Calculated properties

compound & method & remark & work per unit area to separate the interface into two free surfaces [J m-2] \\
\hline
Fm-3m Pt(100) on Pm-3m SrMnO3(100) & r2SCAN+rVV10 & this method failed a lab check: work of separation & 2.71 \\